First-principles data

Experimentally, the interface of GaSb with ZnTe has a valence band offset of 0.34 eV (GaSb's edge is the higher, (110) face, crystalline ZnTe on GaSb(110), photoemission). When ZnTe(100) (F-43m)/GaSb(100) (F-43m), lattice match 2 is calculated with r²SCAN+rVV10 with dielectric-dependent hybrid r²SCAN band edges, the valence-band offset (ZnTe minus GaSb) is -0.62 eV.
We ran r²SCAN+rVV10 with HSE06 band edges on I-42m Zr3GeO8(001) on F-43m BN(100) and found that its valence-band offset (Zr3GeO8 minus BN) is -2.14 eV and its conduction-band offset (Zr3GeO8 minus BN) is -2.22 eV.
When RbBr(100) (Fm-3m)/SnO2(100) (P4_2/mnm) is calculated with r²SCAN+rVV10 with HSE06 band edges, the valence-band offset (RbBr minus SnO2) is 0.464 eV and the conduction-band offset (RbBr minus SnO2) is 2.97 eV.
We ran r²SCAN+rVV10 with HSE06 band edges on BaTiO3(110) (P4mm)/PrCuS2(110) (P2_1/c) (remark: 4f levels left out) and found that its valence-band offset (BaTiO3 minus PrCuS2) is -2.97 eV and its conduction-band offset (BaTiO3 minus PrCuS2) is -1.74 eV.
We ran r²SCAN+rVV10 on I-42d CuInS2(110) on F-43m GaP(110) and found that its valence-band offset (CuInS2 minus GaP) is 0.31 eV.
We ran r²SCAN+rVV10 with HSE06 band edges on Bi2Se3(0001) (R-3m)/ScNbO4(010) (P2/c) and found that its valence-band offset (Bi2Se3 minus ScNbO4) is 2.00 eV and its conduction-band offset (Bi2Se3 minus ScNbO4) is -2.92 eV.
We ran r²SCAN+rVV10 with HSE06 band edges on YVO4(110) (I4_1/amd)/ZnRh2O4(111) (Fd-3m) and found that its valence-band offset (YVO4 minus ZnRh2O4) is -2.90 eV and its conduction-band offset (YVO4 minus ZnRh2O4) is -1.38 eV.
When SrWO4(001) (I4_1/a)/CuCl(100) (F-43m) is calculated with r²SCAN+rVV10 with HSE06 band edges, the valence-band offset (SrWO4 minus CuCl) is -3.21 eV and the conduction-band offset (SrWO4 minus CuCl) is 0.373 eV.